Computed values

| formula | space group | theory | remark | result |
|---|---|---|---|---|
| Ga9La3Mg2 | Immm, no. 71 | r2SCAN | - | cell volume V 588.6 Å³; number of formula units Z 2 |
| C2CdN2Se2 | C2/c, no. 15 | PBEsol | - | conventional cell volume 564.9 Å³; number of formula units Z 4 |
| Al4Co3Pt | Im-3m, no. 229 | LDA | - | unit cell volume 188.5 Å³; number of formula units Z 2 |
| PZO | P4mm, no. 99 | rev-vdW-DF2 | - | volume of the conventional unit cell 73.32 Å³; number of formula units Z 1 |
| Hf3SnC | Cmcm | r2SCAN | - | volume of the conventional unit cell 363.6 Å³; number of formula units Z 4; volume per atom 18.18 Å³ |
| Gd4H4N | P-3m1, no. 164 | r2SCAN | - | unit cell volume 140.1 Å³; number of formula units Z 1; volume per atom 15.57 Å³ |
| GaPd4Pt2 | P1, no. 1 | r2SCAN | - | conventional cell volume (Z = 2) 208.3 Å³; volume per atom 14.88 Å³ |
| Ni3PdSi4 | Pm, no. 6 | MACE-MPA-0 (machine-learned potential) | - | volume of the conventional unit cell 102.1 Å³; number of formula units Z 1 |
| AuGa2Pt | Pmc21, no. 26 | HSE06 | - | cell volume (8 atoms) 134.1 Å³ |
| Br3GaTl2 | Immm, no. 71 | r2SCAN+rVV10 | - | unit cell volume 406.6 Å³; number of formula units Z 2; volume per atom 33.88 Å³ |
| As2Ba2Ca | Ibam, no. 72 | r2SCAN | - | cell volume (Z = 4) 717.5 Å³ |
| rock salt NaCl | Fm-3m, no. 225 | PBE+D3(BJ) | - | unit cell volume 176.3 Å³; number of atoms in the cell 8 |
| Rb3Bi | P63/mmc | HSE06 | - | unit-cell volume 418.0 Å³; number of formula units Z 2 |
| delta-TiH2 | Fm-3m | PBEsol | - | volume of the conventional unit cell 83.80 Å³; number of formula units Z 4 |
| In4As3Bi | P-43m | LDA | - | cell volume V (Z = 1) 234.4 Å³; volume per atom 29.31 Å³ |
| ZnSnN2 | P3m1 | SevenNet-l3i5 (machine-learned potential) | - | volume of the unit cell 56.47 Å³; number of atoms in the cell 4 |
| scandium aluminate | R3m, no. 160 | SCAN | - | unit cell volume (hexagonal axes) 155.1 Å³; number of atoms in the cell 15 |
| As2CdS6Zn | C2, no. 5 | rev-vdW-DF2 | - | unit cell volume 444.5 Å³; number of formula units Z 2; volume per atom 22.22 Å³ |
| Rb2MnBr4 | I4/mmm | PBEsol | not the ground state | conventional cell volume (14 atoms) 466.4 Å³ |
| CuHNb2S4 | Pmma, no. 51 | HSE06+D3 | - | unit cell volume 230.6 Å³; number of formula units Z 2; volume per atom 14.41 Å³ |
| CN2V2W | Pm, no. 6 | PBEsol | - | unit cell volume 58.90 Å³; number of atoms in the cell 6 |
| CaClI | C2/m, no. 12 | r2SCAN+D3(BJ) | - | conventional cell volume 412.2 Å³; number of atoms in the cell 12 |
| Al6CuLa6PdSi4 | P-62m, no. 189 | PET-MAD-S 1.6 (machine-learned potential) | - | cell volume (18 atoms) 401.4 Å³ |
| AgCaLa | P-62m, no. 189 | r2SCAN | - | conventional cell volume (9 atoms) 280.7 Å³; volume per atom 31.19 Å³ |